RhS4V (P21/c) by r2SCAN+rVV10 → conventional cell volume (48 atoms) 806.4 Å³, volume per atom 16.80 Å³
MoSi2-type Zr2Pd (I4/mmm) by r2SCAN+SOC → cell volume V (Z = 2) 120.0 Å³
Ti3Nb2N5 (R-3m) by SevenNet-0 (machine-learned potential) → volume of the unit cell (hexagonal axes, 30 atoms) 305.0 Å³
Cl6TeTl2 (Fm-3m) by PET-OMat-S (machine-learned potential) → cell volume V (Z = 4) 1121 Å³
AlCu2InS4 (P-3m1) by DFT-PBEsol → unit-cell volume (8 atoms) 162.3 Å³, volume per atom 20.29 Å³
In4GaP3Sb2 (R3m) by r2SCAN+D4 → unit cell volume (hexagonal axes) 838.1 Å³, number of atoms in the cell 30
Be3Te4Zn (I-43m) by DFT (r2SCAN) → unit cell volume (64 atoms) 1538 Å³
Br5KPb2 (I4/mcm) by r2SCAN+rVV10 → cell volume 985.9 Å³, number of formula units Z 4
Ba4O6Sn (R-3c) by DFT (r2SCAN) → volume of the unit cell (hexagonal axes) 1196 Å³, number of formula units Z 6, volume per atom 18.12 Å³
Cu4Ga7La3 (C2/m) by DFT (r2SCAN) → volume of the conventional unit cell 530.3 Å³, number of atoms in the cell 28
AgMnPaS4 (Imma) by DFT (r2SCAN) → volume of the unit cell 636.4 Å³, number of atoms in the cell 28, volume per atom 22.73 Å³
S2SeY4 (R-3m) by DFT (r2SCAN) → conventional cell volume (hexagonal axes) 508.4 Å³, number of atoms in the cell 21
BeCu2I4 (I-42m) by DFT-PBEsol → conventional cell volume (14 atoms) 400.9 Å³
H4TeY2 (R-3m) by r2SCAN+D3(BJ) → conventional cell volume (hexagonal axes, 21 atoms) 285.7 Å³
AgGaOSe (R3m) by MACE-MPA-0 (machine-learned potential) → unit-cell volume (hexagonal axes) 190.2 Å³, number of atoms in the cell 12
AgInO(AsO4) (P-1) by r2SCAN+rVV10 → cell volume (Z = 4) 433.9 Å³
Bi2S2Te (R-3m) by DFT (r2SCAN) → cell volume V (hexagonal axes) 905.1 Å³, number of formula units Z 6
ScPt2In (P63/mmc) by PET-OMat-S (machine-learned potential) → cell volume 153.3 Å³, number of formula units Z 2
BiClCu3O8Se2 francisite by DFT-PBE → unit cell volume (30 atoms) 467.7 Å³, volume per atom 15.59 Å³
Li3AuH4O4 (Cm) by MACE-MPA-0+D3(BJ) (machine-learned potential) → volume of the unit cell 215.7 Å³, number of atoms in the cell 24
CoIrAl (F-43m) by PET-OMat-S (machine-learned potential) → unit cell volume (Z = 4) 191.8 Å³
CdRh3 (P63/mmc) by DFT (r2SCAN) → volume of the unit cell (8 atoms) 120.0 Å³
CaF2-type cobalt disilicide by DFT-PBEsol → unit cell volume (12 atoms) 149.9 Å³
AgZn5 (P-62m) by DFT-PBEsol → unit cell volume 85.60 Å³, number of atoms in the cell 6, volume per atom 14.27 Å³
Ca3BN3 (P4/mmm) by DFT (r2SCAN) → volume of the conventional unit cell 101.9 Å³, number of formula units Z 1
Al3AsSb2 (P3m1) by DFT-PBE → unit cell volume (Z = 2) 335.3 Å³
Mo5W3 (Im-3m) by optB88-vdW → volume of the conventional unit cell 253.9 Å³, number of formula units Z 2
Mg2FeH6 (magnesium iron hydride) (Fm-3m) by BLYP → cell volume V 270.4 Å³, number of formula units Z 4
B2MoY (Pnma) by DFT (r2SCAN) → conventional cell volume 211.4 Å³, number of atoms in the cell 16, volume per atom 13.21 Å³
NiZrSnO6 (P21/c) by r2SCAN+U+rVV10 → unit cell volume 823.0 Å³, number of formula units Z 8
GaPd2 (Pnma) by PBE0 → unit cell volume (Z = 4) 175.9 Å³
Ga3YZr (Cmmm) by DFT (r2SCAN) → cell volume V 406.6 Å³, number of atoms in the cell 20, volume per atom 20.33 Å³